- GaCuO2 (space group P3m1): PBE+D3(BJ) total spin moment 0.13 μB per formula unit